Calculations on AlRu3Ti2 [Cmmm] with PBEsol yield a ρ(300 K) of 13.0 micro-ohm cm.
Calculations on Sr2MnRhO6 [I4/m] with HSE06 yield a max abs(m) in Mn atomic spheres of 2.55 μ_B and a max abs(m) in Rh atomic spheres of 0.55 μ_B.
With r2SCAN+U, we obtain for VInF6 [R-3] a stiffness matrix element C11 of 53.9 GPa, a stiffness matrix element C12 of -12.8 GPa, a stiffness matrix element C13 of 25.9 GPa, a stiffness matrix element C33 of 84.9 GPa, a stiffness matrix element C44 of 49.7 GPa and a stiffness matrix element C14 of -24.4 GPa.
With r2SCAN+rVV10, we obtain for PtH2Br4 [P-1] a formation enthalpy of -0.21 eV per atom.
Calculations on Sc2CuAl3 [R-3m] with HSE06 yield a computed band gap of 0.00 eV.
With r2SCAN+U, we obtain for Ac4NiAl3O12 [I4/mmm] an energy above hull (E_hull) of 24 meV atom⁻¹, a density of 8.84 g/cm3 and an energy of formation including the spin-orbit interaction of -3.355 eV per atom.
Calculations on Cs4Ag2PAs [Amm2] with PBEsol (remark: doubtful) yield a low-frequency dielectric constant of 13.2.
Calculations on Fe2PdBr8 [C2/m] with r2SCAN+U+rVV10 yield a mh at 28° to [001] of 6.5 mₑ and a hole mass mh at 2 degrees from [101] of 39 mₑ.
Calculations on Rh6Mg5Ca [Immm] with r2SCAN yield a mean Ca Bader volume of 11.1 Å³, a mean Mg Bader volume of 5.3 Å³ and a mean Rh Bader volume of 24.7 Å³.
Calculations on AgSnSb [F-43m] with r2SCAN yield a formation enthalpy of 0.12 eV per atom.
Calculations on cubic RbF (100) with a face-centered cubic Au (100) overlayer with r2SCAN+rVV10 (remark: this method failed a lab check: work of separation) yield an interfacial work of separation of 0.355 J/m2.
Calculations on largely disordered Zr3Sr on a-Al2O3, interfacial oxygen 2 nm⁻² with r2SCAN with HSE06 band edges (remark: a learned potential made the glass; doubtful) yield a hole Schottky barrier of 5.201 eV.
Calculations on Tl4SmY3S8 [R-3m] with r2SCAN+rVV10 shifted to the HSE06 gap yield a static index of refraction (electronic only) of 2.57, an electronic part of the relative permittivity (εel) of 6.59, a n at 589 nm of 2.74, a long-wavelength birefringence of 0.076, a birefringence value (Δn) at λ = 589 nm of 0.096 and a photon energy at which the direct absorption coefficient reaches 1 μm⁻¹ of 3.25 eV.
Calculations on GdNiO3 [Pnma] with r2SCAN+DMFT at 600 K, paramagnetic yield a maximum root-mean-square z component of the instantaneous local moment in DMFT of 1.36 μ_B, a largest long-lived local moment of the paramagnet along a single axis from dynamical mean-field theory of 0.60 μ_B and a PM-state E_gap (DMFT) of 0.0 eV.
Calculations on Ta4Sr3O12 [Im-3] with PBEsol + SOC yield a superconducting Tc for a Coulomb pseudopotential of 0.10 of 0.00 K and a superconducting Tc for a Coulomb pseudopotential of 0.16 of 0.00 K.
With r2SCAN, we obtain for GaZn4Ba2 [P21/m] a per-atom electron population of the occupied Ga(4p) states of 3.5 and a centre of gravity of the occupied Ga 4p states with respect to the Fermi energy of -1.74 eV.